Task: estimate the r²SCAN+rVV10 result for the (001) surface of monoclinic GeO2 (space group P21/c) (4.4 Å film).
Answer: valence band maximum below the vacuum level 7.37 eV